Calculated properties

Crystal & Space group & Case & Functional & Remark & Result \\
\hline
KZnPO4 & Pna21 & (100) surface, ending in half a plane of K over O, Zn, PO, 2 O, 2 O, PO, Zn, O, 2 K and O, from the bulk band edges & r²SCAN & - & E_vac − E_CBM 1.13 eV \\
erbium cobalt germanide (ErCo2Ge2) & I4/mmm & - & r²SCAN & - & average net Bader charge per Er atom 1.67 e; average net Bader charge per Co atom -0.30 e; average net Bader charge per Ge atom -0.54 e \\
MgCN2 & R-3m & at 4 GPa & PBEsol & without LO-TO splitting & maximum zone-center phonon frequency (no LO-TO splitting) 2177 cm⁻¹ \\
La-Pd-Al compound La2Pd6Al & R-3m & (0001) facet, 5.8 Å film & r²SCAN & - & mean NN distance 2.581 Å; geometric slab thickness excluding atomic radii 3.473 Å; shortest interatomic distance 2.460 Å \\
MgCuSb & Pnma & (101) surface & r²SCAN & - & E_surf 0.63 J/m2 \\
In0.5Ga0.5As/In0.25Al0.75As0.875Sb0.125 heterojunction (substrate: InP(001)) & - & - & HSE06 + spin-orbit coupling & - & barrier height for electrons going from In0.5Ga0.5As to In0.25Al0.75As0.875Sb0.125 0.799 eV; barrier height for holes going from In0.5Ga0.5As to In0.25Al0.75As0.875Sb0.125 0.204 eV; theoretical energy gap of In0.5Ga0.5As 0.652 eV; theoretical energy gap of In0.25Al0.75As0.875Sb0.125 1.66 eV \\
thortveitite-type Sc2Ge2O7 & C2/m & (110) surface, ending in 2 O over Sc, from the bulk band edges & HSE06 & - & E_vac − E_CBM 2.48 eV \\
cesium sodium cobalt fluoride (Cs2NaCoF6) & C2/m & (1 0 0) facet, Cs termination above F & r2SCAN+U & - & outward shift δz of outer Cs atoms with respect to mid-slab -0.23 Å \\